First-principles data

Within r2SCAN, Hf2Rh5Ge in Pbam is found to have a calculated band gap with spin-orbit coupling of 0.00 eV. Within r²SCAN shifted to the HSE06 gap, Cu3TaSe2S2 in Cmm2 is found to have a refractive index at 589 nm (along a) of 2.78, a refractive index at 589 nm (along b) of 2.71 and a refractive index at 589 nm (along c) of 2.73. BaMgBiH in P4/nmm was studied in r2SCAN, where its formation energy equals -0.8 eV/atom. zirconium nickel copper silicide (ZrNiCuSi$_{2}$) in #119 was studied in r2SCAN, where its lattice constant a equals 3.739 Å, its lattice constant c equals 9.913 Å, its density equals 6.461 g/cm³, its mean distance to the nearest neighbour equals 2.409 Å, its shortest distance from Si to its first shell of neighbours equals 2.290 Å and its longest distance from Si to its first shell of neighbours equals 2.311 Å. Within r2SCAN, yttrium rhodium tin phosphide (YRh$_{5}$SnP$_{2}$) in #123 is found to have an electrons per atom (filled shells, Y 4d) of 2.0, a band centre from the Fermi level (filled shells, Y 4d) of -3.73 eV, an electrons per atom (filled shells, Rh 4d) of 8.3, a band centre from the Fermi level (filled shells, Rh 4d) of -2.86 eV, an electrons per atom (filled shells, Sn 5s) of 1.4 and a band centre from the Fermi level (filled shells, Sn 5s) of -8.09 eV. bismuth ruthenium scandium oxide (Bi$_{3}$RuSc$_{2}$O$_{9}$) in #164 was studied in HSE06, where its net magnetic moment equals 0.1 μB/atom. Within r2SCAN, thallium titanium fluoride (Tl$_{2}$TiF$_{6}$) in #164 is found to have a formation energy of -3.0 eV/atom. Within r²SCAN+rVV10, hafnium titanium selenide (HfTi$_{4}$Se$_{10}$) in #164 (lattice fixed to that of HfSn$_{4}$Se$_{10}$) is found to have a calculated band gap of 0.2 eV. Within PET-OMat-S (machine-learned potential), lutetium zinc fluoride (LuZnF$_{5}$) in #15 is found to have a volume of 14 Å³/atom. Y3GaO in Cmcm was studied in r2SCAN, where its shear modulus equals 57 GPa and its Young's modulus equals 140 GPa. Hole transport in ZnSiSb$_{2}$ in #122 was studied in r²SCAN with spin–orbit coupling (remark: The undoped crystal's own electrons and holes change the coefficient by 10 μV/K or more up to 10¹⁹ per cm³ at 900 K, and the second set's often at heavier doping and lower temperature too. Those values hang on the gap, and on giving electrons and holes the same relaxation time. r2SCAN usually makes a gap too narrow. HSE06 gives these bands a gap of 1.02 eV), where its Seebeck coefficient at 600 K (doping 1e+18 per cm³) equals 480 μV/K, its Seebeck coefficient at 600 K (doping 1e+19 per cm³) equals 293 μV/K and its Seebeck coefficient at 600 K (doping 1e+20 per cm³) equals 134 μV/K. cesium erbium bromide (Cs$_{3}$Er$_{2}$Br$_{9}$) in #167 (at T = 300 K) was studied in r²SCAN+rVV10, where its frequency below which heat is carried in 100 nm grains (50%) equals 24 cm-1 and its frequency below which heat is carried in 100 nm grains (90%) equals 144 cm-1. YMgAu4Al2 in R-3m was studied in r2SCAN, where its states at the Fermi level per eV per atom of its element (Y 4d) equals 0.81, its states at the Fermi level per eV per atom of its element (Au 5d) equals 0.080 and its states at the Fermi level per eV per atom of its element (Al 3p) equals 0.47. Within r²SCAN with HSE06 band edges, a crystalline PtRu/amorphous ZrO$_{2}$ gate stack, with 7 interfacial O atoms per nm² (remark: a learned potential made the glass; doubtful) is found to have a hole barrier of 1.915 eV. Within r2SCAN, the 193Ir Mössbauer effect in nickel iridium silicide (NiIr$_{3}$Si$_{2}$) in #115 is found to have a mean isomer shift against Ir metal of -0.06 mm/s. FeCr$_{2}$Ti$_{3}$(PO$_{4}$)$_{6}$ in #1 was studied in HSE06, where its sizes of the largest moments within atomic spheres (Fe) equals 3.46 μB and its sizes of the largest moments within atomic spheres (Cr) equals 3.27 μB.